{"formula": "ordered Rb2.5K0.5Bi", "sg": "P-6m2", "xc": "r2SCAN+rVV10", "distance to the next valence band [eV]": 0.06}
{"formula": "Cd2PaNpO8", "sg": "Cmmm", "xc": "DFT (r2SCAN)", "distance to the next valence band [eV]": 0.15}
{"formula": "Ga2Fr2Sb2O7", "sg": "P-3m1", "xc": "DFT (r2SCAN)", "distance to the next valence band [eV]": 0.00}
{"formula": "Cs2K2Cd3O5", "sg": "P-1", "xc": "DFT (r2SCAN)", "distance to the next valence band [eV]": 0.01}